Simulation summary

r2SCAN+rVV10 gives trigonal Ge1 In1 Se3 (No. 162) a unit cell volume (Z = 2) of 256.1 Å³.

r2SCAN+rVV10 predicts that monoclinic Cl6 Ge1 Sn2 (No. 14) has a unit-cell volume of 938.9 Å³ and a number of formula units Z of 4.

MACE-MPA-0 (machine-learned potential) predicts that SnSi4C (Cm) has a cell volume V of 474.1 Å³, a number of atoms in the cell of 24 and a volume per atom of 19.75 Å³.

r2SCAN+rVV10 gives monoclinic Au3 Cl6 Rh1 (No. 12) a volume of the conventional unit cell (20 atoms) of 437.8 Å³ and a volume per atom of 21.89 Å³.